- Ga2Te2S3 in No. 12: r2SCAN+rVV10 (remark: doubtful: the cell and its end members may not have kept one structure) ΔE_mix vs. C2/m Ga2Te5 and C2/m Ga2S5 -2.869 meV atom⁻¹